Calculations on Be2Zn3Se3Te2 (R3m) with MACE-MPA-0+D3(BJ) (machine-learned potential) yield a volume of the conventional unit cell (hexagonal axes) of 675.6 Å³, a number of formula units Z of 3 and a volume per atom of 22.52 Å³.

Calculations on Cu2MgO4 (R-3m) with r2SCAN+rVV10 yield a conventional cell volume (hexagonal axes) of 202.9 Å³ and a number of atoms in the cell of 21.

With DFT (PBE), we obtain for Er6Ni16Al7 (Fm-3m) a unit-cell volume of 1708 Å³ and a number of formula units Z of 4.

Calculations on Ag3Cu2NiSn2 (Pm) with DFT (PBE) yield a unit cell volume (8 atoms) of 134.0 Å³.

Calculations on Sr2CdGeO5 (Pmm2) with r2SCAN meta-GGA yield a unit cell volume of 138.5 Å³, a number of formula units Z of 1 and a volume per atom of 15.39 Å³.

Calculations on Si (silicon) (I4/mmm) with DFT (PBEsol) yield a cell volume V of 28.31 Å³ and a number of atoms in the cell of 2.

With r2SCAN+rVV10, we obtain for MgScCo3Ni (R3m) a cell volume (hexagonal axes) of 237.7 Å³ and a number of atoms in the cell of 18.

With r2SCAN+rVV10, we obtain for Sn16ICl8F55 (Pm) a unit-cell volume (80 atoms) of 1353 Å³.

Calculations on HfNi6Al (P4/mmm) with MACE-MPA-0 (machine-learned potential) yield a volume of the unit cell of 97.06 Å³ and a number of formula units Z of 1.

Calculations on scheelite yttrium lithium fluoride with optB86b-vdW yield a unit-cell volume of 288.5 Å³ and a number of formula units Z of 4.

Calculations on Rb3K2AgBiSb (R3m) with DFT-LDA yield a unit-cell volume (hexagonal axes, Z = 3) of 873.6 Å³.

With DFT (PBEsol), we obtain for rhombohedral aluminium carbide a cell volume V (hexagonal axes) of 241.2 Å³ and a number of atoms in the cell of 21.

With r2SCAN meta-GGA, we obtain for MgMnB4 (Pbam) a conventional cell volume of 208.6 Å³, a number of formula units Z of 4 and a volume per atom of 8.690 Å³.

Calculations on Sn2Ge3SeTe4 (Imm2) with DFT-LDA yield a unit cell volume of 539.9 Å³, a number of atoms in the cell of 20 and a volume per atom of 27.00 Å³.

Calculations on TiNbCSi (R3m) with DFT (PBE) yield a conventional cell volume (hexagonal axes, Z = 3) of 164.0 Å³ and a volume per atom of 13.66 Å³.

Calculations on Zr2Zn2In (Cmmm) with r2SCAN meta-GGA yield a unit cell volume (10 atoms) of 188.8 Å³.

Calculations on In2SeS (R3m) with PBE+D3(BJ) yield a conventional cell volume (hexagonal axes) of 333.1 Å³ and a number of atoms in the cell of 12.

Calculations on Ba2SeS2 (Cmc21) with WC yield a cell volume of 584.9 Å³ and a number of formula units Z of 4.

Calculations on IrPtCuAl3 (Pmm2) with PET-OMat-S (machine-learned potential) yield a unit-cell volume (6 atoms) of 100.0 Å³ and a volume per atom of 16.67 Å³.

With r2SCAN meta-GGA, we obtain for NaBaMn4As4 (P4/mmm) a unit-cell volume (Z = 1) of 215.9 Å³.

With LAK, we obtain for stephanite (Ag5SbS4) a conventional cell volume of 941.6 Å³, a number of atoms in the cell of 40 and a volume per atom of 23.54 Å³.

Calculations on CdBiS2I (C2/m) with DFT (PBEsol) yield a volume of the unit cell of 521.3 Å³ and a number of atoms in the cell of 20.

With DFT (PBEsol), we obtain for Na2H2BiI (Pm) a cell volume (6 atoms) of 140.1 Å³.

Calculations on Nb8C7 (Fm-3m) with r2SCAN meta-GGA yield a unit cell volume of 712.2 Å³ and a number of atoms in the cell of 60.